DFT results

formula, symmetry, functional, remark, result
TiN, -, PET-MAD-S 1.6 (machine-learned potential), -, unit cell volume (Z = 4) 76.31 Å³
Sb4O4TeS, "Cmmm, No. 65", PBEsol, -, unit cell volume (Z = 2) 341.5 Å³
ordered BeMgSe0.5Te1.5, "P-4m2, No. 115", MACE-MPA-0+D3(BJ) (machine-learned potential), -, unit cell volume 203.7 Å³; number of atoms in the cell 8
Sc3Mg2Tc, "Cmmm, No. 65", r2SCAN, -, unit cell volume 509.5 Å³; number of atoms in the cell 24
WO(BO3), Cmm2, r2SCAN+U, -, unit cell volume 300.2 Å³; number of atoms in the cell 24
GaBi, "Fm-3m, No. 225", r2SCAN, -, unit cell volume 208.8 Å³; number of atoms in the cell 8
GaAlSeS2, "Imm2, No. 44", HSE06+D3, -, unit cell volume 467.4 Å³; number of atoms in the cell 20; volume per atom 23.37 Å³
RuRhAgAl, "F-43m, No. 216", LDA, -, unit cell volume 222.7 Å³; number of atoms in the cell 16
BaSr2Y4O9, "R3, No. 146", PBEsol, -, unit cell volume (hexagonal axes) 773.7 Å³; number of formula units Z 3; volume per atom 16.12 Å³
Y6In2O, "Fm-3m, No. 225", PBEsol, -, unit cell volume (Z = 4) 873.3 Å³; volume per atom 24.26 Å³
Cs2AgCuF6, I4/mmm, r2SCAN+U, -, unit cell volume (Z = 2) 332.8 Å³
CeOs2Si2, I4/mmm, PBEsol, -, unit cell volume (Z = 2) 167.3 Å³
PdAuIn2, P-3m1, TM, -, unit cell volume 83.49 Å³; number of atoms in the cell 4; volume per atom 20.87 Å³
C30H12O4, P-1, rVV10, -, unit cell volume 874.4 Å³; number of formula units Z 2
RbScBrCl2, "Cmcm, No. 63", PBE, -, unit cell volume (Z = 4) 606.2 Å³
CuBiPCl, P3m1, MACE-MPA-0+D3(BJ) (machine-learned potential), doubtful: it relaxed to a cell whose proportions differ from the given one's by over 8%, unit cell volume 80.08 Å³; number of formula units Z 1
TaW2N3, "I4/mmm, No. 139", PET-OMat-S (machine-learned potential), -, unit cell volume (Z = 2) 131.0 Å³
Cs2HfSe3, "Cmcm, No. 63", MACE-MPA-0+D3(BJ) (machine-learned potential), -, unit cell volume 882.2 Å³; number of atoms in the cell 24
Co3PtAl4, "Im-3m, No. 229", MACE-MPA-0 (machine-learned potential), -, unit cell volume (Z = 2) 198.7 Å³; volume per atom 12.42 Å³
calcite-type GaBO3, "R-3c, No. 167", revPBE+D3, -, unit cell volume (hexagonal axes) 264.6 Å³; number of atoms in the cell 30
Ti6NiPt, "Pm-3, No. 200", PET-OMat-S (machine-learned potential), -, unit cell volume 124.5 Å³; number of atoms in the cell 8; volume per atom 15.56 Å³
CdZnO2, P3m1, PBE, -, unit cell volume 58.51 Å³; number of formula units Z 1
C26H22MnN12, "P-1, No. 2", r2SCAN+rVV10, -, unit cell volume (61 atoms) 617.3 Å³; volume per atom 10.12 Å³
SnSiO4, "Pmma, No. 51", PET-OMAD-S (machine-learned potential), -, unit cell volume 266.6 Å³; number of formula units Z 2
EuS2, "P21/c, No. 14", PBEsol, -, unit cell volume (Z = 4) 244.8 Å³
LaTcRhSi2, I-4m2, r2SCAN, -, unit cell volume 180.6 Å³; number of atoms in the cell 10
BaYZn2Ga2, "P-3m1, No. 164", PBEsol, -, unit cell volume (Z = 1) 138.3 Å³
Co2P, "Fm-3m, No. 225", PBE, -, unit cell volume 136.9 Å³; number of formula units Z 4; volume per atom 11.41 Å³
Mn3WO6, Pc, r2SCAN+U, -, unit cell volume (20 atoms) 222.8 Å³
K4AuBr2Cl, "P2/m, No. 10", LDA, -, unit cell volume 246.8 Å³; number of formula units Z 1; volume per atom 30.86 Å³
Rb2TeF7, C2/c, r2SCAN, -, unit cell volume 685.6 Å³; number of formula units Z 4
LiO2Cl, "Cmcm, No. 63", r2SCAN+D4, -, unit cell volume 219.0 Å³; number of formula units Z 4; volume per atom 13.69 Å³